- calcium manganese aluminum oxide Ca2MnAlO5 (space group Cm, No. 8), substitutional Sn on the Al site (Sn_Al), 1/4 substitution: r²SCAN+rVV10 density of states within about 0.4 eV of the Fermi level 0.038 states/eV per atom, spin polarisation near the Fermi level 88.52 %, net spin moment of the cell 17 μB, largest spin moment on one atom 3.615 μB
- zirconium tungsten titanium carbide Zr2WTi2C5 (space group R3m, No. 160), substitutional B on the C site (B_C) (next to 3 Ti and 3 W), 1/20 substitution: HSE density of states within about 0.4 eV of the Fermi level 0.165 states/eV per atom
- Fe6NbGe4Si2 (space group P6/mmm, No. 191): HSE12s (remark: doubtful: this method may have relaxed the cell to another structure than the given one) density of states within about 0.4 eV of the Fermi level 0.284 states/eV per atom, largest spin moment on one atom 3.227 μB
- Fe2O3 (space group R-3c), P substituting for O, 1 in 24: r²SCAN density of states within about 0.4 eV of the Fermi level 0.294 states/eV per atom, spin polarisation near the Fermi level -91.04 %, largest spin moment on one atom 3.968 μB
- Ca2AgGa3Al4 (space group P-4m2): HSE density of states within about 0.4 eV of the Fermi level 0.225 states/eV per atom
- yttrium palladium platinum germanide Y2Pd3PtGe4 (space group C222, No. 21), substitutional In on the Pd site (In_Pd) (5-fold site), 1/9 substitution: vdW-DF3-opt1 density of states within about 0.4 eV of the Fermi level 0.498 states/eV per atom
- lanthanum palladium aluminum silicide La3PdAl3Si2 (space group P31m, No. 157), neutral Al antisite on the Si site (Al_Si), 27-site supercell: HSE density of states within about 0.4 eV of the Fermi level 0.371 states/eV per atom
- Sc4AsP2S (space group Cmmm, No. 65): HSE density of states within about 0.4 eV of the Fermi level 0.201 states/eV per atom
- Hf-Mo-Cr compound HfMoCr4 (space group F-43m, No. 216), substitutional Zr on the Hf site (Zr_Hf), 1/4 substitution: HISS density of states within about 0.4 eV of the Fermi level 0.529 states/eV per atom
- In2PSb (space group P-3m1), neutral Sb vacancy (site 1 of 2), 36-atom cell: v2-sregTM density of states within about 0.4 eV of the Fermi level 0.384 states/eV per atom
- Zr-Nb-Au compound Zr4NbAu3 (space group P4/mmm, No. 123), substitutional W on the Nb site (W_Nb), 1/4 substitution: r²SCAN+SOC density of states within about 0.4 eV of the Fermi level 1.047 states/eV per atom
- Y2MnPt3Al4 (space group C222): HSE density of states within about 0.4 eV of the Fermi level 0.483 states/eV per atom, spin polarisation near the Fermi level -1.19 %, largest spin moment on one atom 4.147 μB